Simulation summary

GGA-PBEsol predicts that Mg3HfTi2Pt6 (space group No. 65) has a conventional cell volume (Z = 2) of 375.9 Å³. GGA-PBEsol gives Hf2ReRh (space group No. 225) a conventional cell volume (16 atoms) of 270.2 Å³. revPBE gives K3Cu3Th2S7 (space group No. 63) a conventional cell volume (Z = 4) of 1515 Å³. r2SCAN meta-GGA predicts that Ni2Pd4Cu3In3 (space group P4/mmm) has a conventional cell volume of 175.1 Å³, a number of formula units Z of 1 and a volume per atom of 14.59 Å³. PET-OMAD-S (machine-learned potential) gives Au3Ge (space group No. 221) a conventional cell volume (Z = 1) of 69.08 Å³. GGA-PBE predicts that CsCl-type HfPd (remark: doubtful: the cell isn't fully relaxed) has a conventional cell volume (2 atoms) of 36.94 Å³ and a volume per atom of 18.47 Å³. r²SCAN+D3(BJ) predicts that BaHN (space group No. 107) has a conventional cell volume of 103.0 Å³ and a number of atoms in the cell of 6. PET-OMat-S+D3(BJ) (machine-learned potential) predicts that SnPtS4 (space group No. 10) has a conventional cell volume (Z = 1) of 119.1 Å³. r2SCAN meta-GGA gives ordered Cd0.2Hg0.4Zn0.4Te (space group No. 160) a conventional cell volume (hexagonal axes, 30 atoms) of 978.5 Å³. GGA-PBEsol predicts that NbVN2 (space group P-62m) has a conventional cell volume (Z = 3) of 115.0 Å³. MACE-MPA-0 (machine-learned potential) predicts that Y2MnNi4P3 (space group No. 115) has a conventional cell volume of 145.0 Å³ and a number of atoms in the cell of 10. r2SCAN meta-GGA predicts that Mg8Cu2AlZn (space group No. 89) has a conventional cell volume of 226.7 Å³ and a number of formula units Z of 1. r2SCAN meta-GGA gives Ca2Nb2O7 (space group Cmc21) a conventional cell volume of 572.1 Å³ and a number of atoms in the cell of 44. SevenNet-l3i5 (machine-learned potential) predicts that Mn3Co2Pt5 (space group P2/m) has a conventional cell volume (10 atoms) of 140.6 Å³ and a volume per atom of 14.05 Å³. GGA-PBEsol gives wurtzite indium monoantimonide a conventional cell volume (4 atoms) of 138.5 Å³. HSE06 hybrid DFT gives Cs2SiH6 (space group No. 225) a conventional cell volume (36 atoms) of 622.2 Å³. r²SCAN+rVV10 gives NaBaHI (space group P4/nmm) a conventional cell volume of 288.7 Å³ and a number of formula units Z of 2. HSE06 hybrid DFT gives Sc2In2Al2GaN7 (space group No. 8) a conventional cell volume of 298.1 Å³ and a number of atoms in the cell of 28. EAM (force field) gives CoNi4Al5 (space group No. 156) a conventional cell volume (Z = 1) of 125.9 Å³ and a volume per atom of 12.59 Å³. r²SCAN+rVV10 gives RbBiZnS3 (space group No. 11) a conventional cell volume (12 atoms) of 336.6 Å³. r2SCAN meta-GGA gives CaFeO3 (space group Pnma) a conventional cell volume of 210.8 Å³ and a number of atoms in the cell of 20. SCAN predicts that SrPd2As2 (space group No. 139) has a conventional cell volume (10 atoms) of 197.0 Å³. GGA-PBEsol gives Ta2VNb3C6 (space group C2/m) a conventional cell volume (24 atoms) of 256.2 Å³. HSE06+D3 predicts that HfS2 (hafnium(IV) sulfide) (space group No. 166) has a conventional cell volume (hexagonal axes, 9 atoms) of 208.9 Å³. HSE06 hybrid DFT predicts that TlLaO3 (space group No. 11) has a conventional cell volume of 182.2 Å³ and a number of formula units Z of 2. r2SCAN meta-GGA gives LaY2GaN (space group No. 123) a conventional cell volume (5 atoms) of 114.8 Å³. MACE-MPA-0 (machine-learned potential) gives IrCuAl6 (space group No. 187) a conventional cell volume of 123.6 Å³ and a number of formula units Z of 1. r²SCAN+rVV10 predicts that cubic palladium disulfide has a conventional cell volume of 205.3 Å³ and a number of formula units Z of 4. GGA-PBEsol gives NaFeSe3 (space group No. 148) a conventional cell volume (hexagonal axes) of 624.2 Å³ and a number of atoms in the cell of 30. GFN1-xTB (tight binding) predicts that ordered PbTe0.75Se0.25 (space group No. 221) has a conventional cell volume of 233.5 Å³, a number of atoms in the cell of 8 and a volume per atom of 29.19 Å³. GGA-PBEsol gives ZrNiSi4 (space group No. 166) a conventional cell volume (hexagonal axes) of 277.7 Å³, a number of atoms in the cell of 18 and a volume per atom of 15.43 Å³. r2SCAN meta-GGA predicts that TiIrCu4 (space group No. 216) has a conventional cell volume (24 atoms) of 298.6 Å³.